[r2SCAN+rVV10] non-crystalline ZnSiWInOx (Zn:Si:W:In = 44:30:20:6) (remark: a learned potential made the glass; this method failed its lab check; its conductivities tend to be low): κAF at 300 K = 0.575 W/mK, coefficient of thermal diffusivity at 300 K = 0.264 mm²/s